Calculated properties

[BEEF-vdW] CuPt-ordered InAlP₂ in #160: cell volume (hexagonal axes) = 283.3 Å³, number of formula units Z = 3
[r²SCAN] CoAgSnGe₂ in #59: cell volume V (Z = 8) = 710.4 Å³, volume per atom = 17.76 Å³
[PET-OMAD-S+D3(BJ) (machine-learned potential)] InGa₃Te₂S₂ in #6: volume of the unit cell = 200.9 Å³, number of formula units Z = 1
[r²SCAN] TlInAs₄P₁₀ in #62: unit cell volume = 1528 Å³, number of atoms in the cell = 64, volume per atom = 23.88 Å³
[GAM] In₂HfBr₆ in #12: unit cell volume (Z = 2) = 659.4 Å³
[r²SCAN+rVV10] Bi₂SnO₄ in #2: unit-cell volume = 728.3 Å³, number of atoms in the cell = 42
[DFT-LDA] chalcopyrite silver indium ditelluride: cell volume = 512.1 Å³, number of formula units Z = 4
[PBE+D3(BJ)] TaS2 in R-3m: volume of the unit cell (hexagonal axes, Z = 6) = 337.6 Å³
[r²SCAN+rVV10] ZrO₂ (zirconium(IV) oxide) in #29: cell volume V = 135.7 Å³, number of formula units Z = 4
[r²SCAN] Lu3ZnPO3F2 in R-3m: cell volume V (hexagonal axes) = 821.4 Å³, number of atoms in the cell = 60
[GGA-PBEsol] Co₄Cu₃NiP₄ in #121: cell volume V = 263.6 Å³, number of atoms in the cell = 24
[r²SCAN] parkerite-type Rh₃Bi₂S₂: volume of the conventional unit cell (28 atoms) = 562.2 Å³
[r²SCAN] Zr8O7NS8 in P-4m2: volume of the unit cell (Z = 1) = 333.1 Å³
[r²SCAN] BaMo₂O₅ in #10: cell volume V (Z = 1) = 98.40 Å³
[TPSS] Cu (copper) in #225: unit cell volume (4 atoms) = 45.64 Å³, volume per atom = 11.41 Å³
[r²SCAN] Zn₂P in #164: unit cell volume = 110.2 Å³, number of atoms in the cell = 6
[rVV10] C10H8Br2F2Sb2Pt in P-1: unit cell volume = 340.3 Å³, number of atoms in the cell = 25, volume per atom = 13.61 Å³
[GGA-PBE] TiAu₂Cd in #225: unit cell volume = 289.6 Å³, number of atoms in the cell = 16
[r²SCAN+SOC] HfScTi₂P₂ in #99: unit cell volume = 97.34 Å³, number of formula units Z = 1, volume per atom = 16.22 Å³
[r²SCAN] Cd₂SeTe in #129: volume of the unit cell = 206.0 Å³, number of formula units Z = 2
[r²SCAN+rVV10] ordered Cs₀.₇₅Rb₀.₂₅O₂ in #121: cell volume = 555.8 Å³, number of atoms in the cell = 24, volume per atom = 23.16 Å³
[r²SCAN] Pt₄TiGa₃Ge₄ in #215: unit cell volume (Z = 1) = 212.4 Å³
[MACE-MPA-0 (machine-learned potential)] Mo₆AgNi in #200: unit cell volume (Z = 1) = 123.0 Å³, volume per atom = 15.38 Å³
[DFT-LDA] SiGe in #164: unit cell volume = 164.6 Å³, number of formula units Z = 4
[GGA-PBEsol] Zr₄Pd₃PtSnGeSi₂ in #8: volume of the unit cell (48 atoms) = 921.2 Å³
[PET-MAD-S 1.6 (machine-learned potential)] Rb2PdF3Cl in Amm2: cell volume V = 311.0 Å³, number of formula units Z = 2
[r²SCAN] TiRu₆Al₅ in #65: cell volume (Z = 2) = 323.0 Å³
[r²SCAN+rVV10] ordered RbSe₀.₂₅S₀.₇₅ in #65: unit-cell volume = 1201 Å³, number of atoms in the cell = 32
[r²SCAN] Li5O2(OH) in P21: conventional cell volume = 142.9 Å³, number of formula units Z = 2
[r²SCAN] CdSnAsBi in #24: cell volume V (Z = 4) = 525.9 Å³
[MACE-MPA-0 (machine-learned potential)] In2AlGaO6 in R3: unit cell volume (hexagonal axes) = 335.5 Å³, number of atoms in the cell = 30
[GGA-PBEsol] SiO₂ (silicon(IV) oxide) in #46: volume of the unit cell (Z = 8) = 436.8 Å³